First-principles data

According to r2SCAN+U, Rb₃MoO₄ [P2₁/c, monoclinic] has a conventional cell volume (32 atoms) of 667.8 Å³.

According to rev-vdW-DF2, SnWS₃Se [C2/m, monoclinic] has a unit-cell volume (Z = 4) of 519.8 Å³ and a volume per atom of 21.66 Å³.

According to MACE-MPA-0 (machine-learned potential), zinc metasilicate [R-3c, rhombohedral] has a unit cell volume (hexagonal axes, 30 atoms) of 336.6 Å³.

At the SOGGA level, GdCuSi [P6₃/mmc, hexagonal] shows a conventional cell volume of 109.3 Å³, a number of atoms in the cell of 6 and a volume per atom of 18.21 Å³.

According to DFT-r2SCAN, Nb₇W [I4/mmm, tetragonal] has a volume of the unit cell of 283.2 Å³ and a number of formula units Z of 2.

According to optPBE-vdW, barium zirconate [I4/mcm, tetragonal] has a unit cell volume of 303.4 Å³, a number of atoms in the cell of 20 and a volume per atom of 15.17 Å³.

At the DFT-PBEsol level, SbAlO₃ [R3m, rhombohedral] shows a unit cell volume (hexagonal axes) of 168.3 Å³ and a number of formula units Z of 3.

According to DFT-HSE06, Mo₃GaC₂ [P6₃/mmc, hexagonal] has a volume of the conventional unit cell (12 atoms) of 146.2 Å³.

At the DFT-PBEsol level, Ag₂HgGeSe₂Te₂ [P1, triclinic] shows a unit cell volume of 462.1 Å³ and a number of atoms in the cell of 16.

At the DFT-PBEsol level, In2CrO6 [P-31m] shows a unit cell volume of 100.5 Å³ and a number of atoms in the cell of 9.

According to DFT-r2SCAN, NaRhS₂ [R-3m, rhombohedral] has a unit cell volume (hexagonal axes) of 211.7 Å³ and a number of atoms in the cell of 12.

At the DFT (LDA) level, Na₂MgPb [P6₃/mmc, hexagonal] shows a cell volume V (8 atoms) of 215.9 Å³.